DFT results

When AgAu2Ca3In3 (P-62m, hexagonal) is calculated with r2SCAN meta-GGA, the volume is 23.9 Å³ per atom.

When MgTiCuZn (F-43m) is calculated with SCAN, the volume is 14.9 Å³ per atom.